DFT results

r²SCAN predicts that orthorhombic Cu2OF2 (No. 72) has a Cu–O nearest-neighbor distance of 1.92 Å and a Cu–F nearest-neighbor distance of 1.95 Å.

r²SCAN predicts that a neutral oxygen-site vacancy (V_O) (next to 2 Ru) in tetragonal Sr3TiRuO7 (No. 107) (48-atom host supercell) (remark: doubtful: the cells may differ in a second way, such as a distortion that only some of them made, so their differences needn't come from the stated change) has a N(E) within ~0.4 eV of E_F of 0.140 states/eV per atom and a spin polarization near the Fermi level of -73.07 %.

r²SCAN+SOC gives holes in orthorhombic Ba2SrSnS4 (No. 74) a maximum power factor divided by relaxation time at 300 K of 24 ×10¹⁰ W/(m K² s), a maximum power factor divided by relaxation time at 600 K of 43 ×10¹⁰ W/(m K² s) and a maximum power factor divided by relaxation time at 900 K of 45 ×10¹⁰ W/(m K² s).

HSE predicts that orthorhombic BaTl2S4 (No. 66) has a mean atomic volume of 29.4 Å³ per atom.